With r2SCAN meta-GGA, we obtain for ZrIrZn11 in C2/m a PDOS(E_F) of zirconium 4d orbitals per eV per atom of Zr of 1.17, a PDOS(E_F) of iridium 5d orbitals per eV per atom of Ir of 0.50 and a PDOS(E_F) of zinc 3d orbitals per eV per atom of Zn of 0.009.
With r2SCAN with HSE06 band edges, we obtain for the F(O) defect in monoclinic Sr2CaWO6 (Wyckoff position 4e (0.27, 0.73, 0.45), at the chemical potential limit most favorable to the defect) (remark: further charges may be stable) a formation energy with the Fermi level at midgap of -0.70 eV.